{"compound": "orthorhombic CaY₂Se₄", "space_group": "Imma, orthorhombic", "method": "r2SCAN+rVV10", "rms atomic displacement of calcium per Cartesian direction at 0 K [angstrom]": 0.052, "rms atomic displacement of yttrium per Cartesian direction at 0 K [angstrom]": 0.040, "rms atomic displacement of selenium per Cartesian direction at 0 K [angstrom]": 0.043}
{"compound": "trigonal CaMgMo₂N₄", "space_group": "P-3m1, trigonal", "method": "HSE06", "calculated Eg [eV]": 0.8}
{"compound": "monoclinic SrMnNiSi₂", "space_group": "C2, monoclinic", "system": "at the lattice parameters of SrMnNiGe₂", "method": "HSE06", "N(E) within ~0.4 eV of EF [states/eV per atom]": 0.375, "spin polarization near the Fermi level [%]": 5.57, "highest spin moment of any atom [μB]": 3.633}
{"compound": "monoclinic Eu₂Mg(BO₃)₂", "space_group": "C2/m, monoclinic", "method": "r2SCAN", "calculated Eg (direct) [eV]": 0.60}
{"compound": "LiCuGe", "space_group": "P-6m2", "method": "r2SCAN", "total magnetic moment per atom [μB/atom]": 0.0}
{"compound": "orthorhombic NbAu₅", "space_group": "Cmmm, orthorhombic", "system": "-0.8% uniaxial deformation along [001]", "method": "r2SCAN", "remark": "without LO-TO splitting", "top zone-centre optical mode [cm^-1]": 165}
{"compound": "hexagonal CoAlB", "space_group": "P-62m, hexagonal", "method": "r2SCAN", "calculated Eg [eV]": 0.0}
{"compound": "monoclinic SnSb₂O₆", "space_group": "C2/c, monoclinic", "system": "-1.6% (001) biaxial strain", "method": "M06-SX", "calculated Eg [eV]": 0.8}
{"compound": "trigonal Pd₉Al₂Sn", "space_group": "P-3m1, trigonal", "method": "HSE06", "transverse sound velocity vt of the polycrystalline aggregate [km s⁻¹]": 2.020, "Debye characteristic temperature from elastic data [K]": 275.2}
{"compound": "orthorhombic Zr₈Ge₈Sb₃AsTe₄", "space_group": "Cmm2, orthorhombic", "method": "r2SCAN", "shear modulus G [GPa]": 58, "tensile modulus [GPa]": 146}
{"compound": "orthorhombic CaCuN", "space_group": "Cmcm, orthorhombic", "method": "r2SCAN", "distance to the convex hull [meV/atom]": 78, "cohesive energy (E_coh) [eV atom⁻¹]": 4.17, "ρ_calc [g/cm3]": 3.83}
{"compound": "Ta2MnRu", "space_group": "Fm-3m", "method": "r2SCAN", "shear modulus G [GPa]": 105, "tensile modulus [GPa]": 278, "lateral contraction ratio ν": 0.32, "ρ_calc [g/cm3]": 14.4, "bulk modulus −V(∂P/∂V) [GPa]": 263, "universal anisotropy factor AU": 0.04}
{"compound": "monoclinic K₂CoCl₄", "space_group": "P2₁/m, monoclinic", "method": "r2SCAN+U+rVV10", "total magnetic moment per atom [μB/atom]": 0.0}
{"compound": "trigonal BaCu₂SnS₄", "space_group": "P3₁21, trigonal", "system": "Mössbauer signal from 119Sn nuclei", "method": "r2SCAN", "Sn Mössbauer shift δ (w.r.t. CaSnO₃ or SnO₂) [mm/s]": 1.57, "electric quadrupole splitting at the tin nucleus [mm/s]": -0.47, "EFG Vzz (Sn) [×10²¹ V/m²]": 5.67, "EFG asymmetry parameter η at the Sn site": 0.19}
{"compound": "orthorhombic RbCuInF₆", "space_group": "Imma, orthorhombic", "method": "HSE06", "largest magnitude of the magnetisation integrated over one Cu-centred atomic sphere [μB]": 0.82}
{"compound": "rhombohedral InAl₄PAs₄", "space_group": "R3m, rhombohedral", "system": "+2% (0001) biaxial strain", "method": "HSE06", "calculated Eg [eV]": 1.7}